DFT results

We ran PBEsol on HgPbS3Sn in P3m1, #156 and found that its volume of the unit cell (6 atoms) is 138.9 Å³ and its volume per atom is 23.15 Å³.

We ran r2SCAN+SOC on AlMo3Nb2 in Cmmm, #65 and found that its volume of the conventional unit cell is 194.8 Å³ and its number of atoms in the cell is 12.